{"compound": "tetragonal ZnTaN2", "space_group": "P4/mmm, no. 123", "method": "DFT-PBEsol", "directionally averaged resistivity–mean free path product [10⁻¹⁶ Ω m²]": 11.10, "ρ_0λ within the basal plane [10⁻¹⁶ Ω m²]": 10.44, "ρλ figure of merit for c-axis transport [10⁻¹⁶ Ω m²]": 12.72, "polycrystalline Poisson's ratio ν (Hill average)": 0.305, "v_L (polycrystal) [km s⁻¹]": 6.409, "transverse acoustic velocity v_T in polycrystalline form [km s⁻¹]": 3.395}
{"compound": "tetragonal Nb7Ni", "space_group": "I4/mmm, no. 139", "method": "DFT-r2SCAN", "cell volume per atom [A^3/atom]": 17.1}
{"compound": "trigonal NaLiHfBr6", "space_group": "P-31c, no. 163", "method": "r2SCAN + spin-orbit coupling", "spin splitting ΔE_VB [meV]": 0.00, "valence-band spin-splitting coefficient α [eV Å]": 0.00, "conduction band spin-splitting energy [meV]": 0.00, "spin-splitting coefficient α_CB [eV Å]": 0.00}
{"compound": "monoclinic Pd3CoPtNi5", "space_group": "Pm, no. 6", "system": "biaxial ε_∥ = +1.5%, (001) plane", "method": "DFT-PBEsol", "a-axis lattice constant [Å]": 6.435, "lattice constant b [Å]": 2.668, "c-axis lattice parameter [Å]": 7.438, "theoretical density [g/cm³]": 11.57, "mean distance to the closest neighbouring atom [Å]": 2.516, "shortest Ni–X distance (X in the first shell) [Å]": 2.457}
{"compound": "Y6Sb5Te", "space_group": "C2/m", "method": "r2SCAN+rVV10", "compression modulus [GPa]": 66}
{"compound": "Hf3Co4Al", "space_group": "P4/mmm", "method": "DFT-r2SCAN", "theoretical density [g/cm³]": 11.18, "ΔE vs. competing phases [meV per atom]": 44, "cohesive energy per atom [eV atom⁻¹]": 5.64, "total density of states (TDOS) at E_F [per eV per atom]": 0.33}
{"compound": "Pd8In2P", "space_group": "P4/mmm", "method": "DFT-r2SCAN", "Pd–P nearest-neighbor distance [Å]": 2.42, "nearest-neighbour Pd–Pd distance [Å]": 2.79, "Pd–In nearest-neighbor distance [Å]": 2.80}
{"compound": "orthorhombic Tl3FeO6", "space_group": "Cmc21, no. 36", "method": "DFT-r2SCAN", "magnitude of m_s(Fe) with SOC [Bohr magnetons]": 3.54}
{"compound": "RbKTl2Au4Te4", "space_group": "C2/m", "method": "PET-MAD-S 1.6 (machine-learned potential)", "cell volume per atom [A^3/atom]": 31.4}
{"compound": "cubic Cu3CdTi4O12", "space_group": "Im-3, no. 204", "method": "r2SCAN and HSE06", "maximum polar-mode LO frequency ω_LO [1/cm]": 778}
{"compound": "monoclinic Sr6S5Te", "space_group": "C2/m, no. 12", "system": "at the lattice parameters of Ba6S5Te", "method": "DFT-r2SCAN", "calculated E_g [eV]": 2.93}
{"compound": "hexagonal La2O3", "system": "Hf–N complex (Hf(La)–N(O))", "method": "DFT-HSE06", "(+3/0) transition level above the valence band [eV]": 2.11, "(+3/0) transition level below the conduction band [eV]": 3.20}